Task: estimate the HSE06 result for Mo8Ru(110) surface (I4/mmm) (6.6 Å film) (remark: doubtful: it includes the strain energy of another functional's geometry).
Answer: surface energy 3.4 J/m2

Task: estimate the r2SCAN result for Sc2PdAl(103) surface (P4/mmm).
Answer: surface energy 1.5 J/m2

Task: estimate the r2SCAN result for the (100) surface of SrGa2O4 (P21/c).
Answer: surface energy 1.1 J/m2

Q: What does r2SCAN give for Hf3Zr2Si4(113) surface (P41212)?
A: The surface energy is 2.1 J/m2.